Simulation summary

When strontium indium nitride (Sr$_{6}$In$_{2}$N) in Fm$\bar{3}$m, No. 225 is calculated with r2SCAN, the imaginary part of the dielectric constant due to interband transitions at 3 eV is 8.0 and the imaginary part of the dielectric constant due to interband transitions at 5 eV is 4.0.
We ran r2SCAN on erbium nickel arsenide (Er$_{2}$NiAs$_{2}$) in P6$_{3}$/mmc, No. 194 and found that its imaginary part of the dielectric constant due to interband transitions at 3 eV is 10 and its imaginary part of the dielectric constant due to interband transitions at 5 eV is 9.1.
We ran r2SCAN on the Mg-Hf-Au compound MgHfAu$_{2}$ in P4/mmm, No. 123 and found that its imaginary part of the dielectric constant due to interband transitions at 3 eV is 7.5 and its imaginary part of the dielectric constant due to interband transitions at 5 eV is 8.1.
When the Er-Mg-Pd compound ErMgPd in P$\bar{6}$2m, No. 189 is calculated with r2SCAN, the imaginary part of the dielectric constant due to interband transitions at 3 eV is 7.0 and the imaginary part of the dielectric constant due to interband transitions at 5 eV is 4.9.
When PdGa5 in P21/m is calculated with r2SCAN, the imaginary part of the dielectric constant due to interband transitions at 0.5 eV is 83, the imaginary part of the dielectric constant due to interband transitions at 0.75 eV is 58, the imaginary part of the dielectric constant due to interband transitions at 1 eV is 59, the imaginary part of the dielectric constant due to interband transitions at 1.25 eV is 50, the imaginary part of the dielectric constant due to interband transitions at 1.5 eV is 39 and the imaginary part of the dielectric constant due to interband transitions at 2 eV is 34.
When Pd2AgAu in I4/mmm is calculated with r2SCAN, the imaginary part of the dielectric constant due to interband transitions at 0.5 eV is 59, the imaginary part of the dielectric constant due to interband transitions at 0.75 eV is 30, the imaginary part of the dielectric constant due to interband transitions at 1 eV is 25, the imaginary part of the dielectric constant due to interband transitions at 1.25 eV is 22, the imaginary part of the dielectric constant due to interband transitions at 1.5 eV is 18 and the imaginary part of the dielectric constant due to interband transitions at 2 eV is 15.
When the Sc-Zr-Co compound ScZrCo$_{4}$ in F$\bar{4}$3m, No. 216 is calculated with r2SCAN, the imaginary part of the dielectric constant due to interband transitions at 0.5 eV is 50, the imaginary part of the dielectric constant due to interband transitions at 0.75 eV is 51, the imaginary part of the dielectric constant due to interband transitions at 1 eV is 53, the imaginary part of the dielectric constant due to interband transitions at 1.25 eV is 45, the imaginary part of the dielectric constant due to interband transitions at 1.5 eV is 35 and the imaginary part of the dielectric constant due to interband transitions at 2 eV is 27.
We ran r2SCAN on the La-Pd-Cu compound LaPd$_{4}$Cu in Cmmm, No. 65 and found that its imaginary part of the dielectric constant due to interband transitions at 0.5 eV is 25, its imaginary part of the dielectric constant due to interband transitions at 0.75 eV is 25, its imaginary part of the dielectric constant due to interband transitions at 1 eV is 25, its imaginary part of the dielectric constant due to interband transitions at 1.25 eV is 30, its imaginary part of the dielectric constant due to interband transitions at 1.5 eV is 28 and its imaginary part of the dielectric constant due to interband transitions at 2 eV is 24.
When Sb(SO$_{4}$)$_{2}$ in P$\bar{3}$m1, No. 164 is calculated with r2SCAN+rVV10, the imaginary part of the dielectric constant due to interband transitions at 3 eV is 0.20 and the imaginary part of the dielectric constant due to interband transitions at 5 eV is 2.7.
We ran r2SCAN on the Sr-Mg-Ag compound Sr$_{3}$Mg$_{3}$Ag$_{8}$ in Immm, No. 71 and found that its imaginary part of the dielectric constant due to interband transitions at 3 eV is 3.0 and its imaginary part of the dielectric constant due to interband transitions at 5 eV is 3.2.
We ran r2SCAN on the Zr-V-Mn compound Zr$_{2}$VMn$_{3}$ in R$\bar{3}$m, No. 166 and found that its imaginary part of the dielectric constant due to interband transitions at 0.5 eV is 67, its imaginary part of the dielectric constant due to interband transitions at 0.75 eV is 43, its imaginary part of the dielectric constant due to interband transitions at 1 eV is 33, its imaginary part of the dielectric constant due to interband transitions at 1.25 eV is 29, its imaginary part of the dielectric constant due to interband transitions at 1.5 eV is 25 and its imaginary part of the dielectric constant due to interband transitions at 2 eV is 22.
When Sc$_{5}$Se$_{4}$S in I4/m, No. 87 is calculated with r2SCAN, the imaginary part of the dielectric constant due to interband transitions at 0.5 eV is 35, the imaginary part of the dielectric constant due to interband transitions at 0.75 eV is 57, the imaginary part of the dielectric constant due to interband transitions at 1 eV is 31, the imaginary part of the dielectric constant due to interband transitions at 1.25 eV is 14, the imaginary part of the dielectric constant due to interband transitions at 1.5 eV is 8.8 and the imaginary part of the dielectric constant due to interband transitions at 2 eV is 3.9.
When η-Ti$_{4}$Zn$_{2}$N is calculated with r2SCAN, the imaginary part of the dielectric constant due to interband transitions at 0.5 eV is 66, the imaginary part of the dielectric constant due to interband transitions at 0.75 eV is 45, the imaginary part of the dielectric constant due to interband transitions at 1 eV is 44, the imaginary part of the dielectric constant due to interband transitions at 1.25 eV is 29, the imaginary part of the dielectric constant due to interband transitions at 1.5 eV is 23 and the imaginary part of the dielectric constant due to interband transitions at 2 eV is 20.
When Sc2MgRh2 in Immm is calculated with r2SCAN, the imaginary part of the dielectric constant due to interband transitions at 0.5 eV is 36, the imaginary part of the dielectric constant due to interband transitions at 0.75 eV is 49, the imaginary part of the dielectric constant due to interband transitions at 1 eV is 30, the imaginary part of the dielectric constant due to interband transitions at 1.25 eV is 16, the imaginary part of the dielectric constant due to interband transitions at 1.5 eV is 15 and the imaginary part of the dielectric constant due to interband transitions at 2 eV is 19.
We ran r2SCAN on calcium platinum oxide (CaPt$_{3}$O$_{4}$) in Pm$\bar{3}$n, No. 223 and found that its imaginary part of the dielectric constant due to interband transitions at 3 eV is 8.3 and its imaginary part of the dielectric constant due to interband transitions at 5 eV is 4.2.
We ran r2SCAN on aluminum germanide (AlGe) in Cm, No. 8 and found that its imaginary part of the dielectric constant due to interband transitions at 0.5 eV is 30, its imaginary part of the dielectric constant due to interband transitions at 0.75 eV is 26, its imaginary part of the dielectric constant due to interband transitions at 1 eV is 19, its imaginary part of the dielectric constant due to interband transitions at 1.25 eV is 17, its imaginary part of the dielectric constant due to interband transitions at 1.5 eV is 13 and its imaginary part of the dielectric constant due to interband transitions at 2 eV is 20.